At the optPBE-vdW level, Nb1 S8 Sn3 (P3̄m1, No. 164) shows a ΔE_f of -0.62 eV per atom.